Computed values

formula	symmetry	method	remark	result
Li2CO3	P21/m, monoclinic	PBEsol	-	cell volume 121.9 Å³; number of formula units Z 2; volume per atom 10.16 Å³
manganese boride MnB4	Immm, orthorhombic	PBEsol	-	cell volume V 71.88 Å³; number of formula units Z 2; volume per atom 7.188 Å³
CrSbF6	R-3	PBEsol	doubtful: two programs disagree under PBEsol	unit-cell volume (hexagonal axes) 362.7 Å³; number of formula units Z 3
K3GdF6	P21/c	r²SCAN+rVV10	-	conventional cell volume (20 atoms) 368.2 Å³; volume per atom 18.41 Å³
B2 TiNi	Pm-3m	r2SCAN	-	cell volume (Z = 1) 26.68 Å³
Cd5S2Se3	R3m	Stillinger-Weber (force field)	-	unit cell volume (hexagonal axes) 795.5 Å³; number of atoms in the cell 30
Sr-Cu compound SrCu	R-3m, rhombohedral	SevenNet-l3i5 (machine-learned potential)	-	volume of the unit cell (hexagonal axes) 376.9 Å³; number of atoms in the cell 12
GeSnS3Te	P3m1, trigonal	r²SCAN+D3(BJ)	-	unit cell volume 138.3 Å³; number of atoms in the cell 6
AlKSiO4	P63, hexagonal	r2SCAN	-	unit-cell volume 603.5 Å³; number of formula units Z 6
indium lead sulfide InPbS	R-3m, rhombohedral	LDA	-	unit cell volume (hexagonal axes, Z = 6) 487.0 Å³
wolframite-type MoNiO4	P2/c, monoclinic	HSEsol	not the ground state	unit cell volume 123.0 Å³; number of atoms in the cell 12
hafnium niobium titanium oxide HfNbTi2O8	Cmm2, orthorhombic	PBE	-	unit cell volume 278.2 Å³; number of formula units Z 2